First-principles data

[DFT-HSE06] orthorhombic AuCs2P (No. 63): volume = 35.7 Å³ per atom
[r2SCAN+rVV10] amorphous HfLaSiBaON (21.6 at.% Hf, 10.4 at.% La, 3 at.% Si, 2.2 at.% Ba, 53.9 at.% O and 8.8 at.% N) (remark: a learned potential made the glass): mean Born charge (Ba) = 2.82 e, mean Born charge (Hf) = 4.68 e, mean Born charge (La) = 4.22 e, mean Born charge (N) = -2.99 e, mean Born charge (O) = -2.52 e, mean Born charge (Si) = 3.33 e
[DFT-r2SCAN] rhombohedral WNa6O6 (No. 148), temperature: 600 K: frequency below which heat is carried in 100 nm grains (50%) = 72 cm-1, frequency below which heat is carried in 100 nm grains (90%) = 257 cm-1
[DFT-PBEsol] orthorhombic AgLi3 (No. 65): electron-phonon coupling constant λ = 0.402, electrons' mean free path at 300 K = 9.499 nm
[r2SCAN+rVV10 with HSE06 band edges] AgBi2Se3Cl (P21/m), Sr on Ag's site, in the growth that favours it most: formation energy with Fermi level at valence band top (charge +1) = 1.02 eV, formation energy with Fermi level at valence band top (charge 0) = 2.12 eV
[DFT-r2SCAN] hexagonal La3NaGeS7 (No. 173): energy above hull = 0.0 meV/atom, cohesive energy = 5.02 eV/atom, density = 4.38 g/cm³
[DFT-r2SCAN] InP, C_P-C_P complex: binding energy (positive if they attract) (C_P(-1) + C_P(-1) → C_P–C_P(-2)) = -0.37 eV
[DFT (LDA)] orthorhombic Pd3PtMg2 (No. 65): density of states within about 0.2 eV of the Fermi level = 0.470 states/eV per atom
[DFT-r2SCAN] rhombohedral Pt6NiLa2B (No. 166): states at the Fermi level per eV per atom of its element (La 5d) = 0.26, states at the Fermi level per eV per atom of its element (La 4f) = 0.035, states at the Fermi level per eV per atom of its element (Ni 3d) = 0.77, states at the Fermi level per eV per atom of its element (Pt 5d) = 0.23, states at the Fermi level per eV per atom of its element (B 2p) = 0.30
[DFT-r2SCAN] tetragonal Al2Ir2NbTaLi2 (No. 115): cohesive energy with spin-orbit coupling = 5.38 eV/atom
[DFT-r2SCAN] rutile SnO2, point defect Na_Sn, 25% Na doping: net spin moment of the cell = 3 μB, largest spin moment on one atom = 0.790 μB
[r2SCAN+rVV10] monoclinic Ga4InAgTe8 (No. 5), temperature: 600 K: lattice thermal conductivity = 1.2 W/(m K), isotopically pure lattice thermal conductivity = 1.2 W/(m K), lattice thermal conductivity in 100 nm grains = 0.85 W/(m K), lattice thermal diffusivity = 0.93 mm²/s, isochoric heat capacity = 1.30 MJ/(m³ K), heat capacity weighted anharmonic linewidth percent of frequency = 3.1
[r2SCAN+rVV10] monoclinic Bi6Y5Ba (No. 12): resistivity times mean free path along worst axis = 46.6 ×10⁻¹⁶ Ω m²
[DFT-r2SCAN] tetragonal AlZr4As (No. 124): shear modulus = 76.6 GPa, Young's modulus = 189 GPa, Poisson ratio = 0.23, density = 6.36 g/cm³, hydrostatic bulk modulus = 117 GPa, universal anisotropy index = 0.29
[r2SCAN with HSE06 band edges] orthorhombic ZnMg2SeS2 (No. 36), point defect F_Se: transition level above valence band (+1/0) = 2.71 eV, transition level below conduction band (+1/0) = 1.10 eV
[DFT-r2SCAN] Ti2TaZn3 (P4/mmm): resistivity times mean free path along worst axis = 28.7 ×10⁻¹⁶ Ω m²
[DFT-r2SCAN] orthorhombic NiPrGe (No. 62): shear modulus = 38.0 GPa, Young's modulus = 96.6 GPa, Poisson ratio = 0.27, density = 7.77 g/cm³, hydrostatic bulk modulus = 63.6 GPa
[DFT-HSE06] monoclinic KNbO8P2 (No. 14): calculated least direct gap = 5.19 eV, calculated band gap with spin-orbit coupling = 5.19 eV
[DFT-r2SCAN] orthorhombic Al2Ca5As6 (No. 55): electrons per atom (filled shells, Al 3p) = 2.0, electrons per atom (filled shells, As 4s) = 1.7, band centre from the valence band top (filled shells, As 4s) = -10.51 eV, electrons per atom (filled shells, As 4p) = 4.4, band centre from the valence band top (filled shells, As 4p) = -2.29 eV
[DFT-r2SCAN] orthorhombic SnCaSrN (No. 63): permittivity at 633 nm (ε1) = 7.9, permittivity at 633 nm (ε2) = 7.7
[DFT-PBEsol] monoclinic VZnAgS2O2 (No. 5): formation energy = -1.09 eV per atom
[DFT-r2SCAN] Sr2PdPt4Sn3 (P-4m2): field gradient Vzz (Sr) = 2.58 ×10²¹ V/m², field gradient's asymmetry (Sr) = 0.08, quadrupole coupling size (Sr) = 19.1 MHz, highest NQR line (Sr) = 3.17 MHz, field gradient Vzz (Pd) = -2.16 ×10²¹ V/m², field gradient's asymmetry (Pd) = 0.00
[DFT-r2SCAN] hexagonal CdPd3 (No. 194): calculated band gap = 0.00 eV
[r2SCAN-L] tetragonal InMnTi2 (No. 123), (110) facet, 8.5 Å slab: work function = 4.41 eV
[r2SCAN+rVV10 with HSE06 band edges] CdO(100) (Fm-3m) on In2S3(001) (I41/amd): valence offset (film less substrate) = -0.45 eV, conduction offset (film less substrate) = -1.50 eV
[r2SCAN with HSE06 band edges] monoclinic WZn2O4 (No. 15), point defect V_Zn: unpaired electrons (charge 0) = 0.00, unpaired electrons (charge -1) = 1, unpaired electrons (charge -2) = 0.00
[MACE-MPA-0 (machine-learned potential)] YGa2Ge2 (P-3m1): lowest optical phonon at the zone centre (negative if imaginary) = 68.29 cm⁻¹
[DFT-r2SCAN] monoclinic Ir3InTe5 (No. 10): calculated band gap = 0.00 eV
[DFT-r2SCAN] Ca3Ga2P4 (Pnnm), at 600 K: cubic forces at classical thermal displacements percent of harmonic = 27, four phonon percent of heat carrying phonons scattering = 14, tunnelling percent of conductivity = 16
[r2SCAN+U] cubic NiSr2TeO6 (No. 225): field gradient Vzz (Sr) = -0.023 ×10²¹ V/m², field gradient's asymmetry (Sr) = 0.00, quadrupole coupling size (Sr) = 0.171 MHz, highest NQR line (Sr) = 0.028 MHz, field gradient Vzz (Ni) = -0.085 ×10²¹ V/m², field gradient's asymmetry (Ni) = 0.00
[r2SCAN + SOC] IrSbAs (P21/c): valence spin splitting = 0.00 meV, valence spin splitting coefficient α = 0.00 eV Å, conduction spin splitting = 0.00 meV, conduction spin splitting coefficient α = 0.00 eV Å
[DFT-r2SCAN] rhombohedral Al8ZrHf3 (No. 160): formation energy = -0.53 eV per atom